{"formula": "CuSbTeO6", "sg": "P-31c, #163", "xc": "r2SCAN+U", "formation energy from the elements [eV atom⁻¹]": -1.16}
{"formula": "VPd9Ga2", "sg": "P4/mmm, #123", "xc": "r2SCAN", "remark": "metallic, and in good metals electrons carry most of the heat", "Pugh ratio (K/G)": 2.96, "speed of sound (longitudinal) [km s⁻¹]": 4.84, "transverse sound velocity [km s⁻¹]": 2.34, "average elastic wave velocity v_m [km s⁻¹]": 2.63, "T_D [K]": 320, "κ_L,min [W/m-K]": 0.89}
{"formula": "Ag2ZnTiTe4", "sg": "I-4", "xc": "r2SCAN", "directionally averaged hole effective mass (harmonic mean) [m₀]": 0.488}
{"formula": "C2/m Al2O3(100) on P4/mmm TiAl(001)", "xc": "r2SCAN+rVV10", "remark": "an idealized interface; this method failed its lab check", "inverse interfacial capacitance density in the static limit [m²/F]": -0.3, "relaxed-ion EOT penalty [Å]": -0.1}
{"formula": "In–Ga–Zn–O glass (14.3 at.% In, 14.3 at.% Ga, 14.3 at.% Zn and 57.1 at.% O)", "case": "selenium replacing gallium (Se_Ga), mean of the individual site values", "xc": "r2SCAN", "remark": "the same calculation in HSE06 failed its lab check; a learned potential made the glass", "charge-state transition level (2+/3+) referenced to the VBM [eV]": 0.35, "charge-state transition level (+/2+) referenced to the VBM [eV]": -0.13, "charge-state transition level (0/+) referenced to the VBM [eV]": 2.34, "charge-state transition level (+/3+) referenced to the VBM [eV]": 0.11}
{"formula": "NiPdF5", "sg": "P-1", "xc": "HSE06", "largest absolute integrated magnetization in any Ni atomic sphere [μ_B]": 1.74, "largest absolute integrated magnetization in any Pd atomic sphere [μ_B]": 0.59}
{"formula": "MnFeN2", "sg": "I-42d", "xc": "r2SCAN", "imaginary part of the dielectric constant due to interband transitions at 0.5 eV": 53, "imaginary part of the dielectric constant due to interband transitions at 0.75 eV": 26, "imaginary part of the dielectric constant due to interband transitions at 1 eV": 21, "imaginary part of the dielectric constant due to interband transitions at 1.25 eV": 15, "imaginary part of the dielectric constant due to interband transitions at 1.5 eV": 12, "imaginary part of the dielectric constant due to interband transitions at 2 eV": 14}
{"formula": "KIn2PuCl6", "sg": "C2, #5", "xc": "r2SCAN+U", "μ_Pu [μ_B]": 4.71}
{"formula": "titanium(IV) pyrophosphate", "sg": "P21/c, #14", "xc": "r2SCAN shifted to the HSE06 gap", "refractive index at 589 nm normal to the ab plane": 1.74, "refractive index n along [100] at λ = 589 nm": 1.82, "refractive index n_b at 589 nm": 1.83}
{"formula": "CdHgZn2S4", "sg": "I-4, #82", "case": "on the lattice of CdHgZn2Se4", "xc": "TASK", "calculated E_g (direct) [eV]": 1.871}
{"formula": "CoAuAgSn2", "sg": "P3m1, #156", "xc": "PBEsol", "bulk modulus K [GPa]": 109}
{"formula": "yttrium antimonide", "sg": "Cmcm, #63", "xc": "PBEsol", "calculated bandgap energy [eV]": 0.00}
{"formula": "Fe2Pd6Pt", "sg": "P21/c, #14", "xc": "r2SCAN", "V_zz at the Fe nucleus [×10²¹ V/m²]": 0.61, "EFG asymmetry (Fe)": 0.95}
{"formula": "RbNdTe2", "sg": "R-3m, #166", "xc": "GW (G0W0 from r2SCAN)", "remark": "4f levels left out", "calculated minimum vertical gap between the valence and conduction bands [eV]": 3.35, "Z_VBM": 0.78, "quasiparticle weight at the conduction band minimum": 0.79, "calculated E_g (with SOC) [eV]": 2.32, "calculated SOC-corrected minimum direct gap [eV]": 3.14}
{"formula": "lanthanum gallate", "sg": "I4/mcm, #140", "xc": "r2SCAN", "remark": "has imaginary modes; without LO-TO splitting", "ω_max(Γ) [1/cm]": 731}
{"formula": "Cs6Cd6Te11", "sg": "Pmc21", "case": "gap: HSE06, wavelength: 589, thickness: 500", "xc": "r2SCAN+rVV10", "calculated Kane energy at the minimum direct band gap [eV]": 0.00}
{"formula": "C14H14Cl2CuN2O2", "sg": "P-1, #2", "xc": "r2SCAN+rVV10", "density of states effective mass for electrons [m₀]": 11, "conduction-band effective DOS at 300 K [cm^-3]": 8.8e+20, "ΔE to next CB (same spin) [eV]": 0.31, "energy separation to the opposite-spin conduction band minimum [eV]": 0.33, "hole effective mass [m₀]": 36, "DOS effective mass m*_DOS (holes) [m₀]": 12}
{"formula": "BaGe3Se4", "sg": "Pm, #6", "xc": "r2SCAN+rVV10", "energy above the convex hull [meV atom⁻¹]": 107, "cohesion energy [eV atom⁻¹]": 3.87, "density [g/cc]": 5.30}
{"formula": "Ca2InGaS5", "sg": "Cmc21, #36", "xc": "r2SCAN shifted to the HSE06 gap", "E_onset (direct absorption, α = 1/μm) [eV]": 3.20, "calculated E_onset − E_g [eV]": 0.32, "E_onset (direct absorption, α = 10/μm) [eV]": 3.70, "direct contribution to the absorption coefficient at 589 nm [per μm]": 0.00, "ideal PCE at 0.5 μm absorber thickness (direct transitions only) [%]": 3.0}
{"formula": "C17H17BrO3", "sg": "P-1, #2", "xc": "r2SCAN+rVV10", "Bader volume averaged over C sites [Å3]": 8.8, "Bader volume averaged over H sites [Å3]": 6.7, "Bader volume averaged over O sites [Å3]": 17.0, "Bader volume averaged over Br sites [Å3]": 35.5}
{"formula": "MoO(P2O7)", "sg": "C2/m, #12", "xc": "r2SCAN+rVV10", "Bader volume averaged over Mo sites [Å3]": 8.6, "Bader volume averaged over P sites [Å3]": 2.8, "Bader volume averaged over O sites [Å3]": 14.7}
{"formula": "La2Rh2Ir3B4", "sg": "Fmmm, #69", "xc": "r2SCAN", "unscreened free-electron (Drude) plasma energy [eV]": 2.81, "minimum unscreened plasma energy over polarizations [eV]": 1.90, "energy of the lowest plasmon mode [eV]": 19.59, "α_s (opaque sample) [%]": 49, "visible light transmittance of a 10 nm film [%]": 26, "width of the hyperbolic frequency range [eV]": 0.00}
{"formula": "PbBe4SSe4", "sg": "I-4m2, #119", "case": "on the lattice of CdBe4SSe4", "xc": "HSE06", "remark": "without LO-TO splitting", "ω_max(Γ) [1/cm]": 609}
{"formula": "MgGaF5", "sg": "C2/c, #15", "xc": "HSE06", "formation energy from the elements [eV atom⁻¹]": -3.12}